crystal  theory  theoretical Eg^dir (with SOC) [eV]
mullite-type Al2Ga2Bi2O9  r2SCAN  3.10